r²SCAN+rVV10 gives Hf4Be2GeSiTe2 [Imm2] a magnetic moment per formula unit of 0.00 μB. r²SCAN gives MgAlB2 [#160] a total magnetic moment of 0.00 μB/formula unit.